DFT results

AgZnGa2 (P4/mmm) by r2SCAN -> Re ε<sub>r</sub> at 633 nm wavelength -25, absorptive part ε<sub>2</sub> of the complex permittivity for 633 nm light 19
monoclinic Cu<sub>2</sub>(SeH)Se (C2/m) by r2SCAN+rVV10 -> free-carrier plasma frequency 2.42 eV, rms electron group velocity at E<sub>F</sub> 2.86 ×10⁵ m/s, resistivity–mean free path product (ρλ) 25.6 ×10⁻¹⁶ Ω m², lowest plasma frequency ω<sub>p</sub> 2.00 eV, plasma frequency along the direction where it is highest 2.89 eV, ρλ along the most favorable axis 19.6 ×10⁻¹⁶ Ω m²
orthorhombic Cs<sub>2</sub>AgCl<sub>3</sub> (Pnma) by r2SCAN+rVV10 -> C11 29.2 GPa, C12 10.4 GPa, C13 14.3 GPa, C22 27.6 GPa, C23 18.9 GPa, C33 29.9 GPa
trigonal MgBe<sub>2</sub>N<sub>2</sub> (P-3m1) by r2SCAN -> closest Be–N contact distance 1.76 Å, closest Mg–N contact distance 2.20 Å
tetragonal ordered Sn<sub>0.5</sub>Ge<sub>0.5</sub>S<sub>2</sub> (I-4), (100) in-plane biaxial strain of +4.5%, no out-of-plane cell relaxation by LDA -> lowest optical-branch frequency at the BZ center (negative for an imaginary mode) 66.12 cm^-1
tetragonal CaIr<sub>2</sub>SiAs (P4/nmm) by r2SCAN -> D(E<sub>F</sub>) with spin-orbit interaction 0.45 per eV per atom
monoclinic CoPdNi<sub>4</sub> (C2/m) by PBEsol+DMFT -> long-time d-shell moment in the paramagnet (maximum over sites) 1.505 μ_B, largest instantaneous d-electron local moment 1.841 μ_B, quasiparticle mass enhancement 2.987
rhombohedral Na<sub>3</sub>Ce<sub>3</sub>GeS<sub>8</sub> (R-3m) by r2SCAN+rVV10 -> magnetization M 0.07 μB/atom
tetragonal TiRh (P4/mmm) by HSE06 -> E<sub>f</sub> -0.89 eV atom⁻¹ [experiment: TiRh (phase not stated): formation enthalpy = -143 kJ/mol (calorimetry at 1400 K, high-temperature mixing calorimetry)]
trigonal Ba<sub>3</sub>PbTa<sub>2</sub>O<sub>9</sub> (P-3m1) by HSE06 -> mass density 7.843 g/cm³, ⟨d<sub>NN</sub>⟩ 2.171 Å, unit-cell edge length a 5.921 Å, c 7.846 Å, average Pb-site bond length (6 nearest neighbors) 2.454 Å
orthorhombic ZrAgInSn (Pmmm) by r2SCAN -> imaginary dielectric function ε<sub>2</sub> (interband only) at 0.5 eV 35, imaginary dielectric function ε<sub>2</sub> (interband only) at 0.75 eV 24, imaginary dielectric function ε<sub>2</sub> (interband only) at 1 eV 17, imaginary dielectric function ε<sub>2</sub> (interband only) at 1.25 eV 15, imaginary dielectric function ε<sub>2</sub> (interband only) at 1.5 eV 19, imaginary dielectric function ε<sub>2</sub> (interband only) at 2 eV 25
triclinic NaBr<sub>3</sub> (P-1) by r2SCAN -> atomic volume 33.4 A^3/atom
orthorhombic CaAg (Cmcm) by r2SCAN -> relative increase in electrical resistivity with temperature at 300 K 0.35 % per K, specific electrical resistance at 77 K 2.2 μΩ-cm, ρ<sub>wire</sub> (8 nm, 300 K, best of three axes) 16 μΩ-cm, current-weighted electron mean free path at 300 K 14 nm, transport relaxation time τ<sub>tr</sub> (Drude model, 300 K) 17 fs, electronic contribution to the thermal conductivity at 300 K (Wiedemann–Franz law) 67 W m⁻¹ K⁻¹
tetragonal double perovskite Ba<sub>2</sub>YTaO<sub>6</sub>, absolute temperature 300 K by r2SCAN -> size of cubic forces relative to harmonic forces in per cent for classical thermal motion 13, 100 × τ<sub>4ph</sub>⁻¹/τ<sub>total</sub>⁻¹ for heat-carrying modes 22, percent of lattice heat conduction due to interband phonon tunneling 21
monoclinic NiAsO<sub>4</sub>·H<sub>2</sub>O (C2/c) by r2SCAN+U -> closest H–O contact distance 0.99 Å, closest As–O contact distance 1.69 Å, closest Ni–O contact distance 1.87 Å
trigonal Ta<sub>3</sub>TiC<sub>2</sub> (P-3m1) by optB88-vdW (remark: doubtful: it includes the strain energy of another functional's geometry) -> E<sub>f</sub> -0.66 eV atom⁻¹
hexagonal SrYSi<sub>4</sub>N<sub>7</sub> (P6<sub>3</sub>mc) by HSE06 -> high-frequency dielectric constant ε<sub>∞</sub> 4.56, refr. index 2.13, birefringence magnitude 0.001, sub-gap reflectivity R 0.131, electronic polarisability 19.9 Å³ per formula unit
monoclinic Ca<sub>3</sub>Al<sub>2</sub>P<sub>4</sub> (C2/c), Al<sub>P</sub>, 8f site at (0.11, 0.33, 0.48) by r2SCAN with HSE06 band edges (remark: further charges may be stable) -> E<sub>ZPL</sub> (hole capture, initial charge -1) 0.98 eV, Franck-Condon shift d<sub>FC</sub> for capture of a hole by a center of charge -1 0.35 eV, average phonon energy ⟨ħω⟩ for hole trapping at a defect of charge -1 32 meV, Huang–Rhys factor S (lower bound, hole capture, q = -1) 11.0, classical activation energy for non-radiative capture of a hole by the defect with charge -1 0.28 eV, emission peak energy for radiative hole capture in charge state -1 0.63 eV
cubic Na<sub>3</sub>HPo (Pm-3m) by r2SCAN shifted to the HSE06 gap -> refractive index n (λ → ∞) 2.24, high-frequency dielectric constant ε<sub>∞</sub> 5.03, refractive index at 589 nm 2.45, Abbe's number 7.3, direct absorption edge (α = 1 μm⁻¹) 2.96 eV, computed optical absorption onset relative to E<sub>g</sub> 0.23 eV
tetragonal Ni<sub>2</sub>Au<sub>2</sub>In (P4/mbm) by r2SCAN -> L* value 78, CIE 1976 a* coordinate 3, CIELAB b* (+ yellow, − blue) 1, chroma (C*<sub>ab</sub>) 3
tetragonal MgZn<sub>2</sub>BeO<sub>4</sub> (I-42m) by r2SCAN (remark: signs depend on the cell's orientation) -> electronic contribution to the electro-optic coefficient r63 -0.71 pm/V, electronic contribution to the electro-optic coefficient r41 -0.70 pm/V
orthorhombic ScRu<sub>3</sub>Al<sub>2</sub> (Cmmm) by r2SCAN -> bulk modulus B 183 GPa
C18H32MnN2O8P2 (P-1) by r2SCAN+rVV10 -> C45 -3.0 GPa, C46 2.6 GPa, C56 1.7 GPa
tetragonal Zr<sub>2</sub>Pt<sub>2</sub>GaBi (I-42d) by r2SCAN -> computed direct gap E<sub>g</sub>^dir 1.08 eV, computed band-gap energy (incl. SOC) 0.94 eV